We ran r2SCAN on KEuAu5Si3 [P4mm] and found that its unit-cell volume (Z = 1) is 204.6 Å³.
We ran r2SCAN+U on MoLuO3 [Pnma] and found that its unit cell volume (Z = 4) is 240.6 Å³.
We ran LAK on Al2LaYSi2 [P-3m1] and found that its conventional cell volume is 131.7 Å³ and its number of atoms in the cell is 6.
When Co [Fm-3m] is calculated with PBEsol, the unit cell volume (4 atoms) is 42.00 Å³.
When Pd2HfSi [P6_3/mmc] is calculated with r2SCAN, the unit cell volume (8 atoms) is 129.9 Å³ and the volume per atom is 16.24 Å³.
We ran rev-vdW-DF2 on NbSi3C2Ge2 [P3m1] and found that its unit cell volume (Z = 1) is 120.2 Å³.
We ran r2SCAN+rVV10 on C14H14NiO16 [P-1] and found that its volume of the unit cell (Z = 1) is 405.4 Å³.
We ran r2SCANh on CuBi3Ge6O18 [P1] and found that its volume of the unit cell (28 atoms) is 410.2 Å³ and its volume per atom is 14.65 Å³.
We ran r2SCAN on Ru2Ge3 [P-4c2] and found that its unit cell volume (Z = 4) is 305.2 Å³ and its volume per atom is 15.26 Å³.
We ran HSE06+D3(BJ) on BiAsTe3 [Cm] and found that its volume of the unit cell (Z = 4) is 596.1 Å³ and its volume per atom is 29.81 Å³.
We ran PET-OMAD-S (machine-learned potential) on Ga2InSc2N5 [P1] and found that its conventional cell volume is 108.5 Å³, its number of atoms in the cell is 10 and its volume per atom is 10.85 Å³.
When TlLaO2Cl2 [P4mm] is calculated with r2SCAN+rVV10, the volume of the conventional unit cell is 109.1 Å³ and the number of formula units Z is 1.
We ran r2SCAN on WLi2O4 [P-1] and found that its volume of the unit cell is 172.9 Å³, its number of atoms in the cell is 14 and its volume per atom is 12.35 Å³.
We ran MACE-MPA-0 (machine-learned potential) on Mg3Ir4Si [Fmmm] and found that its unit cell volume is 458.7 Å³ and its number of formula units Z is 4.
We ran PET-OMat-S (machine-learned potential) on NiPtAs [P4/nmm] and found that its unit-cell volume (6 atoms) is 86.85 Å³.
We ran Stillinger-Weber (force field) on ZnCd2S3 [Cmc2_1] and found that its volume of the conventional unit cell (Z = 4) is 553.2 Å³.
We ran r2SCAN+rVV10 on MgGeI4 [P2/m] and found that its unit cell volume (Z = 1) is 210.1 Å³.
When La3As2O8N3 [P1] is calculated with r2SCAN+rVV10, the unit cell volume (Z = 1) is 232.0 Å³.
When VHf3 [Cmcm] is calculated with PET-OMat-S (machine-learned potential), the unit cell volume (16 atoms) is 325.4 Å³ and the volume per atom is 20.34 Å³.
We ran r2SCAN on ZrCa3O5 [P6_3/mmc] and found that its unit-cell volume (18 atoms) is 230.9 Å³.
When IrZn [Pm-3m] is calculated with PBEsol, the cell volume (2 atoms) is 26.87 Å³.
When ULiF6 [R-3] is calculated with r2SCAN+U, the volume of the conventional unit cell (hexagonal axes, 24 atoms) is 338.4 Å³.
We ran r2SCAN on IrCu2O5 [Cmmm] and found that its conventional cell volume is 407.0 Å³ and its number of atoms in the cell is 32.
We ran PET-MAD-S 1.6 (machine-learned potential) on Hg2Be2STe3 [Pmm2] and found that its unit cell volume is 210.1 Å³ and its number of formula units Z is 1.